AsBa₃Cl₃ (#221) by DFT-LDA => volume 36 A^3/atom
Mg₂SeTe (#122) by r2SCAN meta-GGA => volume 30 A^3/atom